DFT results

Q: What does r2SCAN+rVV10 give for monoclinic Br<sub>7</sub>Cs<sub>4</sub>Np in C2/m, monoclinic?
A: The formation energy from the elements is -1.99 eV/atom.

Task: estimate the DFT (r2SCAN) result for the (01-15) surface of rhombohedral K<sub>2</sub>O<sub>3</sub>Sn<sub>2</sub> (a half-occupied layer of KO termination above Sn).
Answer: bulk CBM minus lowest unoccupied surface-state energy 1.05 eV and isotropic surface stress f (tensile positive) 0.1 N/m

Q: What does optPBE-vdW give for tetragonal GaInSn<sub>2</sub> in P4/mmm, tetragonal?
A: The frequency of the lowest Γ-point optical mode (negative values denote imaginary frequencies) is 34.89 1/cm.

Q: What does r2SCAN+rVV10 give for Tl3Sc3PaSe8 in R-3m?
A: The effective hole mass parallel to the ab plane is 43 m_0.

Q: What does DFT (r2SCAN) give for hexagonal AlAsHNa in P6<sub>3</sub>mc, hexagonal?
A: The m<sub>e</sub>* (DOS) is 1.2 m_0, the effective density of states at the conduction band edge at 300 K is 3.1e+19 cm^-3, the energy offset of the second conduction band from the first is 0.25 eV, the m<sub>h</sub>* is 0.77 m_0, the density-of-states mass m<sub>d</sub>* for holes is 3.5 m_0 and the effective DOS N<sub>v</sub> (T = 300 K) is 1.7e+20 cm^-3.

Q: What does r2SCAN+rVV10 give for tetragonal Cl<sub>5</sub>K<sub>2</sub>RbZn in I4/mcm, tetragonal?
A: The average Bader volume of Rb is 27.7 Å^3, the average Bader volume of K is 20.3 Å^3, the average Bader volume of Zn is 12.2 Å^3 and the average Bader volume of Cl is 32.9 Å^3.

Task: estimate the r2SCAN+DMFT at 600 K with a fixed double counting result for tetragonal VZn<sub>3</sub> in P4/mmm, tetragonal (double counting: fixed, bands: r2scan, kelvin: 600).
Answer: magnetic-ion contribution to the states at the poorer edge of the DMFT gap (0 if there is no gap or a wide band sets it) 0.00 %

Q: What does r2SCAN+rVV10 give for FeAs<sub>2</sub>(010) covered by SrZnO<sub>2</sub>(001)?
A: The work of interfacial separation is 1.06 J m-2, the d<sub>min</sub> (film–substrate) is 1.84 Å and the dipole potential step across the interface is -1.65 eV.

Q: What does r2SCAN, without spin-orbit coupling, over all directions give for cubic GaN?
A: The CBM effective mass is 0.18 m_0.
In the lab, it shows an electron mass of 0.15 m_e (zincblende, band edge).

Task: estimate the DFT (r2SCAN) result for orthorhombic CrIr<sub>5</sub> in Cmmm, orthorhombic.
Answer: shear modulus G 221 GPa, Young's modulus of elasticity 541 GPa, Poisson's ratio ν 0.22, theoretical density 20.1 g/cm^3, incompressibility K 327 GPa and A^U 0.25

Task: estimate the SCAN+rVV10 result for triclinic Po<sub>3</sub>S<sub>4</sub>Se<sub>2</sub> in P1, triclinic.
Answer: atomic volume 27.4 Å^3/atom

Q: What does r2SCAN+rVV10 give for amorphous Si-Al-La-O-N (cation ratio Si:Al:La = 59:25:16, N/(N+O) = 0.27) (remark: a learned potential made the glass)?
A: The mass per unit volume is 3.49 g/cm^3.

Q: What does DFT (r2SCAN) give for orthorhombic Ga<sub>4</sub>Pt<sub>5</sub>Sr<sub>2</sub> in Fmmm, orthorhombic?
A: The mean net atomic charge of Sr from Bader analysis is 1.45 e, the mean net atomic charge of Pt from Bader analysis is -0.98 e and the mean net atomic charge of Ga from Bader analysis is 0.50 e.

Q: What does r2SCAN with HSE06 band edges give for Ni<sub>4</sub>B<sub>3</sub>/AlN(000-1) (remark: this method failed its lab check)?
A: The barrier height Φ<sub>Bn</sub> is 1.74 eV and the barrier height Φ<sub>Bp</sub> is 3.86 eV.

Q: What does BSE on r2SCAN give for rhombohedral LiO<sub>6</sub>SbSr<sub>3</sub> in R-3c, rhombohedral?
A: The linear dichroism at the O 1s absorption edge is 0.372 Mb and the E<sub>CBM</sub> − E<sub>peak</sub> for the first O K-edge XANES peak (BSE) is 1.3 eV.

Task: estimate the hybrid DFT (HSE06) result for orthorhombic O<sub>5</sub>Sr<sub>2</sub>Tl<sub>2</sub> in Ima2, orthorhombic.
Answer: theoretical E<sub>g</sub>^dir 0.36 eV and theoretical band gap including spin-orbit coupling 0.34 eV